| Compound | Symmetry | Case | Functional | Remark | Result |
|---|---|---|---|---|---|
| Ca2 Pd1 Sr1 | Pnma | - | r2SCAN | - | unscreened intraband plasma energy 2.33 eV; minimum unscreened plasma energy over polarizations 1.97 eV; position of the lowest plasmon resonance 5.34 eV; Q_LSP (−ε′/ε″) at 633 nm 1.2; solar absorptance α_s (opaque) 35 %; VLT (10 nm film) 55 % |
| Bi1 Ga1 O6 Sb1 | P-31c | - | r2SCAN | - | bulk modulus 160 GPa |
| Ba2SiO4 (dibarium silicate) | Pnma | - | r2SCAN | - | average electron effective mass 0.74 m_e |
| Nb1 Ni1 Sn1 | F-43m | - | r2SCAN | - | dimensionless electron–phonon coupling λ_el-ph 0.737; electron MFP at 300 K 1.599 nm |
| Ge4 In6 La11 | I4/mmm | - | r2SCAN | - | mass per unit volume 6.54 g/cm^3 |
| Mg1 Sb2 Sn1 | I-42d | - | r2SCAN+rVV10 | - | bulk modulus 42 GPa |
| Ca2 Ga5 Rh3 | Ibam | - | r2SCAN | - | calcium 3d density of states at the Fermi energy per eV per calcium atom 0.37; rhodium 4d density of states at the Fermi energy per eV per rhodium atom 0.53; gallium 4s density of states at the Fermi energy per eV per gallium atom 0.049; gallium 4p density of states at the Fermi energy per eV per gallium atom 0.50 |
| tetragonal BiOI | P4/nmm | temperature: 300 | r2SCAN+rVV10 | - | vdW-corrected r2SCAN phonon thermal conductivity κ_ph in the direction of best heat conduction at 300 K 3.7 W/(m·K); isotopically pure average lattice thermal conductivity at 300 K (r2SCAN, BTE) 2.66 W/(m·K); four-phonon contribution to the total scattering rate of heat-carrying phonons at 300 K (BTE, r2SCAN) 16.0 %; phonon MFP at 50% of cumulative κ_L at 300 K from the Boltzmann transport equation with r2SCAN 17.2 nm; lattice thermal conductivity along the a axis at 300 K from the Boltzmann transport equation with r2SCAN 3.70 W/(m·K); BTE-calculated b-direction phonon thermal conductivity κ_ph at 300 K in r2SCAN 3.70 W/(m·K) |
| Ge4 Si2 Ti3 | C2 | - | r2SCAN | - | average distance between Si and its 10 nearest neighbours 2.729 angstrom; average distance between Ge and its 10 nearest neighbours 2.737 angstrom |
| P2 Pt2 Sr1 | P4/nmm | - | r2SCAN | - | hyperbolic bandwidth 0.00 eV; mean imaginary part of the interband dielectric function from 800 to 2500 nm 22 |
| Na2 O7 Te2 | Imma | - | r2SCAN + spin-orbit coupling | The holes are so heavy that they may hop rather than move in bands, which the calculation assumes | 900 K thermoelectric power (TEP) without doping -820 μV K⁻¹ |
| F1 Na1 O4 P1 Y1 | C2/m | Cr on the Y site (Cr_Y), in the growth limit that most favours this defect | r2SCAN with HSE06 band edges | further charges may be stable | formation energy with the Fermi level at midgap 2.25 eV |
| Be6 Os7 U4 | Im-3m | - | r2SCAN | - | magnetization M 0.2 μB/atom |
| Fr1 I1 O6 Pt1 | P312 | - | r2SCAN | - | average atomic basin volume of francium from Bader analysis 42.1 Å3; average atomic basin volume of platinum from Bader analysis 12.9 Å3; average atomic basin volume of iodine from Bader analysis 9.1 Å3; average atomic basin volume of oxygen from Bader analysis 15.1 Å3 |
| Co2 La8 Ru1 | C2/m | - | r2SCAN | - | enthalpy of formation -0.1 eV atom⁻¹ |
| Cu2CdGeS4 | I-42m | - | r2SCAN | - | largest component of the Pockels tensor 4.40 pm/V; largest EO figure of merit n³r 103 pm/V; maximum electro-optic figure of merit n³r/ε (ε along the field) 9.45 pm/V |